Computed values

When S$_3$TeZn$_4$ (space group Pm) is calculated with r2SCAN+rVV10, the volume of the unit cell is 176.3 Å³ and the number of formula units Z is 1.
We ran DFT (PBEsol) on ClCsO$_3$ (space group R3m) and found that its volume of the conventional unit cell (hexagonal axes, 15 atoms) is 289.2 Å³.
When WP2 (space group C2/m) is calculated with DFT (LDA), the unit cell volume (12 atoms) is 171.6 Å³.
When the magnesium chromium oxide Mg$_2$CrO$_4$ (space group Fd$\bar{3}$m) is calculated with r2SCAN+U, the volume of the conventional unit cell (56 atoms) is 569.5 Å³.
When indium monosulfide (InS) (space group Pm$\bar{3}$m) is calculated with MS0, the unit cell volume is 41.25 Å³ and the number of atoms in the cell is 2.
We ran DFT (PBEsol) on the barium calcium bismuth fluoride BaCaBiF (space group P4/nmm) and found that its unit cell volume is 235.6 Å³, its number of formula units Z is 2 and its volume per atom is 29.46 Å³.
When ilmenite-type LiTaO3 (space group R-3) is calculated with DFT (r2SCAN), the conventional cell volume (hexagonal axes, Z = 6) is 335.2 Å³.
We ran DFT (r2SCAN) on intermetallic DyNiAl$_4$ (space group Cmcm) and found that its unit cell volume (Z = 4) is 406.8 Å³.
We ran DFT (r2SCAN) on BaPo$_2$Ra (space group Amm2) and found that its unit cell volume is 364.9 Å³, its number of formula units Z is 2 and its volume per atom is 45.61 Å³.
When the hafnium zirconium carbide HfZr$_2$C$_2$ (space group C2/m) is calculated with HSE12s, the volume of the unit cell is 153.1 Å³ and the number of atoms in the cell is 10.
We ran DFT (r2SCAN) on MnFe3SiB4 (space group P42mc) and found that its unit cell volume is 152.1 Å³ and its number of atoms in the cell is 18.
When the lithium niobium selenide LiNb$_2$Se$_4$ (space group Pnnm) is calculated with r2SCAN+rVV10, the conventional cell volume is 282.2 Å³ and the number of formula units Z is 2.
When the manganese arsenide Mn$_4$As$_3$ (space group C2/m) is calculated with DFT (r2SCAN), the unit cell volume is 479.1 Å³, the number of formula units Z is 4 and the volume per atom is 17.11 Å³.
When intermetallic Fe$_5$Ni (space group P4/mmm) is calculated with DFT (PBEsol) (remark: not the ground state), the unit cell volume is 66.05 Å³ and the number of formula units Z is 1.
We ran DFT (LDA) on AsGa$_4$Sb$_3$ (space group R3m) and found that its volume of the conventional unit cell (hexagonal axes) is 633.8 Å³ and its number of formula units Z is 3.
When MgInAlO4 (space group P4122) is calculated with DFT (r2SCAN), the cell volume (28 atoms) is 301.8 Å³.
We ran DFT (r2SCAN) on NaInS2 (space group R-3m) and found that its unit cell volume (hexagonal axes) is 250.8 Å³, its number of atoms in the cell is 12 and its volume per atom is 20.90 Å³.
When Pt2Mo-type VNi2 (space group Immm) is calculated with DFT (PBEsol), the conventional cell volume is 65.93 Å³ and the number of atoms in the cell is 6.
When Tl4O(CO3) (space group Pc) is calculated with r2SCAN+rVV10, the unit cell volume (36 atoms) is 711.4 Å³.
When the scandium gallium nitride Sc$_3$GaN (space group Pm$\bar{3}$m) is calculated with hybrid DFT (HSE06), the unit cell volume is 83.25 Å³ and the number of atoms in the cell is 5.
We ran r2SCAN+rVV10 on intermetallic Ag$_3$Al (space group Pmmn) and found that its cell volume V is 131.0 Å³ and its number of formula units Z is 2.
When GeO$_6$Si$_2$ (space group C2) is calculated with MACE-MPA-0 (machine-learned potential), the conventional cell volume (Z = 2) is 244.8 Å³.
We ran DFT (PBEsol) on intermetallic ZrNbMoRu (space group F$\bar{4}$3m) and found that its unit-cell volume (Z = 4) is 264.0 Å³.
When AsGa$_2$In$_2$P$_3$ (space group Fmm2) is calculated with MACE-MPA-0 (machine-learned potential), the unit cell volume is 780.7 Å³ and the number of atoms in the cell is 32.